{"formula": "Ti4NbW3Cu4", "sg": "Fmm2", "xc": "PBEsol", "unit-cell volume (48 atoms) [Å³]": 695.6, "volume per atom [Å³]": 14.49}
{"formula": "orthorhombic CoCaGe₂", "sg": "Cmcm", "xc": "r2SCAN", "cell volume V [Å³]": 289.8, "number of formula units Z": 4, "volume per atom [Å³]": 18.11}
{"formula": "MoAg4", "sg": "I4/mmm", "xc": "r2SCAN", "unit-cell volume [Å³]": 167.0, "number of formula units Z": 2}
{"formula": "Rb2Hg3Sn2S8", "sg": "P-1", "xc": "PBEsol", "unit cell volume [Å³]": 420.7, "number of formula units Z": 1}
{"formula": "tetragonal TaS₄", "sg": "P4/mcc", "xc": "vdW-DF-C09", "unit cell volume (Z = 2) [Å³]": 181.7}
{"formula": "rhombohedral SnMnBi₂S₆", "sg": "R3", "xc": "r²SCAN+rVV10", "volume of the unit cell (hexagonal axes, Z = 3) [Å³]": 714.0, "volume per atom [Å³]": 23.80}
{"formula": "sulvanite NbCu₃Se₄", "xc": "r2SCAN", "cell volume V (Z = 1) [Å³]": 182.0}
{"formula": "trigonal Ti₂Hf₃Se₉Te", "sg": "P3m1", "xc": "rev-vdW-DF2", "conventional cell volume [Å³]": 363.3, "number of atoms in the cell": 15}
{"formula": "La2Rh3Ag", "sg": "R-3m", "xc": "r²SCAN+D3(BJ)-ATM", "volume of the unit cell (hexagonal axes) [Å³]": 346.6, "number of atoms in the cell": 18}
{"formula": "TlSbPo2", "sg": "R-3m", "xc": "r²SCAN+rVV10", "conventional cell volume (hexagonal axes, Z = 3) [Å³]": 422.4}
{"formula": "rhombohedral Al₄InP₂Sb₃", "sg": "R3m", "xc": "PBEsol", "unit cell volume (hexagonal axes) [Å³]": 793.0, "number of atoms in the cell": 30, "volume per atom [Å³]": 26.43}
{"formula": "tetragonal Nb₄Ta₄Ag₇LiO₂₄", "sg": "I4mm", "xc": "HSE06", "cell volume [Å³]": 996.0, "number of formula units Z": 2, "volume per atom [Å³]": 12.45}
{"formula": "tetragonal TiHf₄BN₄", "sg": "I4/m", "xc": "revTPSS", "volume of the conventional unit cell [Å³]": 230.8, "number of formula units Z": 2}
{"formula": "monoclinic Mo₃S₄SeTe", "sg": "Cm", "xc": "r²SCAN+D3(BJ)", "volume of the unit cell [Å³]": 354.1, "number of atoms in the cell": 18}
{"formula": "tetragonal AlY₂Ge₂", "sg": "P4/mbm", "xc": "r2SCAN", "volume of the conventional unit cell (Z = 2) [Å³]": 210.8}
{"formula": "orthorhombic Co₆TaSc₅", "sg": "Immm", "xc": "r2SCAN", "unit cell volume (24 atoms) [Å³]": 365.8, "volume per atom [Å³]": 15.24}
{"formula": "trigonal Mg₅SnSe₄Te₂", "sg": "P3m1", "xc": "PBEsol", "cell volume V [Å³]": 360.8, "number of formula units Z": 1, "volume per atom [Å³]": 30.07}
{"formula": "MgHgO2", "sg": "C2/c", "xc": "HSE06", "unit cell volume (16 atoms) [Å³]": 209.8, "volume per atom [Å³]": 13.11}
{"formula": "monoclinic NiC₂N₂SeS", "sg": "Cm", "xc": "r²SCAN+rVV10", "volume of the unit cell [Å³]": 230.5, "number of formula units Z": 2}
{"formula": "hexagonal Zn₅Ag", "sg": "P6̄2m", "xc": "r²SCAN+rVV10", "cell volume V [Å³]": 85.68, "number of formula units Z": 1}
{"formula": "nevskite (BiSe)", "xc": "r²SCAN+rVV10", "conventional cell volume (Z = 6) [Å³]": 360.6, "volume per atom [Å³]": 30.05}
{"formula": "tetragonal RaK₂F₄", "sg": "I4₁/amd", "xc": "r2SCAN", "cell volume [Å³]": 565.6, "number of atoms in the cell": 28, "volume per atom [Å³]": 20.20}
{"formula": "tetragonal KCs₂SbF₆", "sg": "I4/m", "xc": "rev-vdW-DF2", "unit cell volume (Z = 2) [Å³]": 428.8}
{"formula": "rhombohedral Be₄NaAs₃", "sg": "R3̄m", "xc": "PBEsol", "unit cell volume (hexagonal axes, 24 atoms) [Å³]": 379.7, "volume per atom [Å³]": 15.82}
{"formula": "L10 PtV", "xc": "r2SCAN", "volume of the unit cell (2 atoms) [Å³]": 28.07}
{"formula": "PbCdS2", "sg": "R-3m", "xc": "TM", "volume of the conventional unit cell (hexagonal axes) [Å³]": 275.2, "number of formula units Z": 3}
{"formula": "rhombohedral NiCoLa₂Se₆", "sg": "R3̄", "xc": "AM05", "unit cell volume (hexagonal axes) [Å³]": 615.6, "number of formula units Z": 3}
{"formula": "Ta2MnFeRu4", "sg": "I4/mmm", "xc": "PET-OMat-S (machine-learned potential)", "unit cell volume [Å³]": 235.7, "number of formula units Z": 2}
{"formula": "PdCrIrO6", "sg": "P-31c", "xc": "r2SCAN", "unit cell volume (18 atoms) [Å³]": 184.0}
{"formula": "Mg3NiO4", "sg": "Cmmm", "xc": "r2SCAN", "unit cell volume [Å³]": 147.4, "number of atoms in the cell": 16, "volume per atom [Å³]": 9.215}
{"formula": "monoclinic PtZr₃S₄Te₄", "sg": "P2/m", "xc": "r²SCAN+rVV10", "cell volume (Z = 1) [Å³]": 321.4}
{"formula": "Cu3MgTe4", "sg": "P-43m", "xc": "r2SCAN", "unit cell volume [Å³]": 197.9, "number of atoms in the cell": 8, "volume per atom [Å³]": 24.74}